{"compound": "La3O4At", "space_group": "P4/mmm", "method": "HSE06 hybrid DFT", "unit-cell volume (Z = 1) [Å³]": 171.4}
{"compound": "RuTaCN", "space_group": "Amm2, no. 38", "method": "HISS", "cell volume V [Å³]": 165.0, "number of formula units Z": 4}
{"compound": "double perovskite barium lutetium tantalate", "method": "r2SCAN meta-GGA", "volume of the unit cell [Å³]": 592.4, "number of atoms in the cell": 40, "volume per atom [Å³]": 14.81}
{"compound": "KLuTe2", "space_group": "R-3m, no. 166", "method": "r²SCAN+rVV10", "unit cell volume (hexagonal axes) [Å³]": 404.9, "number of atoms in the cell": 12}
{"compound": "YSc3Hf5Ge8Se24", "space_group": "Cm", "method": "r²SCAN+D4", "volume of the conventional unit cell (Z = 2) [Å³]": 2089, "volume per atom [Å³]": 25.48}
{"compound": "B2 rhodium aluminide", "method": "DFT-LDA", "conventional cell volume (2 atoms) [Å³]": 25.85}
{"compound": "Ga2SiF6", "space_group": "Fm-3m, no. 225", "method": "HSE06+D3", "unit cell volume (36 atoms) [Å³]": 527.8, "volume per atom [Å³]": 14.66}
{"compound": "HfVCo2B6", "space_group": "C2/m, no. 12", "method": "r2SCAN meta-GGA", "conventional cell volume (Z = 4) [Å³]": 336.2, "volume per atom [Å³]": 8.405}
{"compound": "NaMg2AlTe4", "space_group": "I-42m", "method": "DFT (PBEsol)", "volume of the unit cell [Å³]": 536.5, "number of atoms in the cell": 16}
{"compound": "CaLaCu3", "space_group": "Cmcm", "method": "r2SCAN meta-GGA", "unit-cell volume [Å³]": 438.0, "number of atoms in the cell": 20}
{"compound": "CuZnIrO4", "space_group": "Imma, no. 74", "method": "r2SCAN meta-GGA", "volume of the conventional unit cell [Å³]": 310.5, "number of formula units Z": 4}
{"compound": "CaNiGeSi2", "space_group": "I4mm", "method": "r2SCAN meta-GGA", "unit cell volume [Å³]": 165.9, "number of atoms in the cell": 10, "volume per atom [Å³]": 16.59}
{"compound": "Rh5Ir", "space_group": "Cmmm, no. 65", "method": "r2SCAN meta-GGA", "unit-cell volume (12 atoms) [Å³]": 165.5, "volume per atom [Å³]": 13.79}
{"compound": "Ag4Al3", "space_group": "I4/mmm", "method": "EAM (force field)", "unit-cell volume (Z = 2) [Å³]": 234.1, "volume per atom [Å³]": 16.72}
{"compound": "V3MoGa2C2", "space_group": "P3m1", "method": "r2SCAN meta-GGA", "cell volume [Å³]": 97.12, "number of atoms in the cell": 8, "volume per atom [Å³]": 12.14}
{"compound": "MgCd2ZnS4", "space_group": "R3m, no. 160", "method": "MACE-MPA-0 (machine-learned potential)", "cell volume (hexagonal axes) [Å³]": 574.9, "number of formula units Z": 3}